Computed values

crystal & symmetry & system & theory & remark & result \\
\hline
MgF2(100)/Te2SO7(010), lattice match 3 & - & - & r2SCAN+rVV10 & - & ideal work of separation 0.300 J/m^2; closest atomic contact across the interface 2.12 Å; interfacial dipole shift 0.972 eV \\
AgCuScF6 & C2/c & - & DFT-r2SCAN & - & per-axis rms displacement of Ag atoms from equilibrium at 298 K 0.142 Å; per-axis rms displacement of Cu atoms from equilibrium at 298 K 0.130 Å; per-axis rms displacement of Sc atoms from equilibrium at 298 K 0.127 Å; per-axis rms displacement of F atoms from equilibrium at 298 K 0.158 Å \\
rocksaline MgMoN2 & - & uniaxial strain ε = +2% along [0001] & DFT-PBEsol & - & lowest ω_opt(Γ) (< 0 if imaginary) 114.9 cm⁻¹; one-third of the trace of the high-frequency dielectric tensor 11.36; n_avg (long-wavelength limit, mean over directions) 3.370 \\
triclinic Ag5Ga2Sn2 & P-1, triclinic & - & DFT-r2SCAN & - & ρλ along the worst axis 22.6 ×10⁻¹⁶ Ω m² \\
C13H9CoNO5 & Imma & - & r2SCAN+rVV10 & - & calculated band gap 1.40 eV \\
rhombohedral NaCd2PuO6 & R3, rhombohedral & - & DFT-r2SCAN & - & net magnetization 0.10 Bohr magnetons per atom \\
rhombohedral CaYTe2 & R-3m, rhombohedral & - & r2SCAN+rVV10 & - & bare intraband plasma frequency ħω_p 4.06 eV; lowest principal unscreened plasma frequency 3.31 eV; first (lowest) plasmon energy 1.63 eV; interband absorption onset energy 0.89 eV; width of the transparent region above the plasmon frequency 0.27 eV; αs (opaque sample) 62 % \\
B3 AlAs & - & (V_As–O_As) defect complex & DFT-HSE06 & the host may rearrange around O_As–v_As(-1); O_As–v_As can rearrange into a lower defect; shallow levels aren't counted & lowest stable charge state q_min -1 e \\